Computed values

Calculations on trigonal EuSi2 (europium disilicide) [P-3m1] with DFT (r2SCAN) yield a formation energy from the elements of -0.53 eV atom⁻¹.
Calculations on cubic Laves phase HfW2 with PET-OMat-S (machine-learned potential) yield a formation energy from the elements of -0.15 eV atom⁻¹.
With hybrid DFT (HSE06), we obtain for cubic BeO (beryllium oxide) [Fm-3m] a formation energy from the elements of -2.37 eV atom⁻¹. Experiment gives BeO (P63mc) a formation enthalpy of -143.1 kcal/mol (298 K).
With LAK, we obtain for Ta3Ga [Cmmm] a formation energy from the elements of -0.11 eV atom⁻¹.
Calculations on hexagonal InAu2Sb [P-6m2] with DFT (PBE) yield a formation energy from the elements of -0.15 eV atom⁻¹.
Calculations on triclinic LiMoO2(PO4) [P1] with DFT (r2SCAN) yield a formation energy from the elements of -2.26 eV atom⁻¹.
Calculations on rhombohedral Mn2TiRuO6 [R-3] with r²SCAN+U yield a formation energy from the elements of -2.19 eV atom⁻¹.
Calculations on Mo4BP3 [Cmcm] with DFT (r2SCAN) yield a formation energy from the elements of -0.58 eV atom⁻¹.
Calculations on FeAuS2 [I-42d] with DFT (r2SCAN) yield a formation energy from the elements of -0.29 eV atom⁻¹.
Calculations on monoclinic Na3AgCrO5 [P21/m] with r²SCAN+U yield a formation energy from the elements of -1.64 eV atom⁻¹.
Calculations on tetragonal LiCaSBr [P4/nmm] with DFT (r2SCAN) yield a formation energy from the elements of -2.08 eV atom⁻¹.
With DFT (r2SCAN), we obtain for hexagonal LuNiP [P-6m2] a formation energy from the elements of -1.29 eV atom⁻¹.
Calculations on trigonal NO2 (nitrogen dioxide) [P-3m1] with r²SCAN+rVV10 yield a formation energy from the elements of -0.05 eV atom⁻¹.
With r²SCAN+rVV10, we obtain for cubic K2LiCoF6 [Fm-3m] a formation energy from the elements of -2.86 eV atom⁻¹.
With DFT (r2SCAN), we obtain for Mg2Zn3Ga [P63/mmc] a formation energy from the elements of -0.14 eV atom⁻¹.
With DFT (r2SCAN), we obtain for orthorhombic ThMgAg2Pb2 [Pmn21] a formation energy from the elements of -0.17 eV atom⁻¹.